First-principles data

Within r2SCAN+rVV10, C8H13CdCl2N5O4 (P-1) is found to have an energy above hull of 163 meV/atom, a cohesive energy of 4.47 eV/atom and a density of 2.15 g/cm³. NaEu(C2O4)(SO3)·3H2O (P-1) was studied in r2SCAN+rVV10, where its energy above hull equals 64 meV/atom, its cohesive energy equals 4.61 eV/atom and its density equals 2.98 g/cm³.